Computed values

compound	space group	case	theory	result	experimental value
calcite-type scandium borate (ScBO3)	R$\bar{3}$c, no. 167	-	DFT (PBEsol)	average linear thermal expansion coefficient at room temperature 4.668 ppm/K; thermodynamic Grüneisen parameter γ$_{th}$ at room temperature 0.876; C$_p$ at room temperature 80.00 J/(mol K); entropy at 298.15 K 69.30 J/(mol K)	linear thermal expansion coefficient = 1.24 10⁻⁶/K (calcite type, in the basal plane, 298 K)
SrY$_2$In$_2$	P4/mbm, no. 127	-	r2SCAN meta-GGA	E above hull 110 meV atom⁻¹; cohesive energy per atom 3.41 eV/atom; DOS(E$_F$) 0.75 per eV per atom; band value of the electronic specific heat coefficient 8.80 mJ/(mol K²); D$_{calc}$ 5.46 g cm⁻³	-
P$_2$H	C2/m, no. 12	-	r2SCAN+rVV10, harmonic	upper-to-lower edge frequency ratio of the lowest phonon band gap (r2SCAN, 1 if no gap) 1.49; zero-point energy E$_{ZP}$ from r2SCAN phonons 110.1 meV atom⁻¹; phonon entropy at 298 K calculated with r2SCAN 55.8 J/(mol K)	-
(001) lacunar spinel V$_4$GeSe$_8$ surface	F$\bar{4}$3m, no. 216	5.0 Å slab	PBEsol+DMFT	γ 151.2 mJ/(mol K²)	-
Ag$_4$Zn$_2$F$_9$	C2/c, no. 15	-	r2SCAN meta-GGA	E above hull 50 meV atom⁻¹; cohesive energy per atom 3.21 eV/atom; DOS(E$_F$) 0.50 per eV per atom; band value of the electronic specific heat coefficient 17.5 mJ/(mol K²); D$_{calc}$ 5.74 g cm⁻³	-
Sr$_3$Cu$_4$	Cmcm, no. 63	-	r2SCAN meta-GGA	E above hull 71 meV atom⁻¹; cohesive energy per atom 3.00 eV/atom; DOS(E$_F$) 0.54 per eV per atom; band value of the electronic specific heat coefficient 8.96 mJ/(mol K²); D$_{calc}$ 5.07 g cm⁻³	-
epsilon1-copper germanide (Cu3Ge)	Pmmn, no. 59	-	r2SCAN meta-GGA	isochoric heat capacity C$_V$ at T = 50 K 32.0 J/(mol K); isochoric heat capacity C$_V$ at T = 100 K 69.6 J/(mol K); isochoric heat capacity C$_V$ at T = 200 K 90.4 J/(mol K); isochoric heat capacity C$_V$ at T = 298 K 95.2 J/(mol K); isochoric heat capacity C$_V$ at T = 600 K 98.8 J/(mol K); isochoric heat capacity C$_V$ at T = 1000 K 99.2 J/(mol K)	-
Li$_4$MgPt$_2$In	P$\bar{4}$m2, no. 115	-	r2SCAN meta-GGA	E above hull 6 meV atom⁻¹; cohesive energy per atom 3.31 eV/atom; DOS(E$_F$) 0.31 per eV per atom; band value of the electronic specific heat coefficient 5.92 mJ/(mol K²); D$_{calc}$ 7.45 g cm⁻³; energy of formation including the spin-orbit interaction -0.565 eV/atom	-